| formula | space group | method | result |
|---|---|---|---|
| hcp gold | - | DFT-r2SCAN | cell volume V (2 atoms) 35.18 Å³; volume per atom 17.59 Å³ |
| InGaN2 | R3m | MACE-MPA-0 (machine-learned potential) | cell volume V (hexagonal axes) 166.2 Å³; number of formula units Z 3 |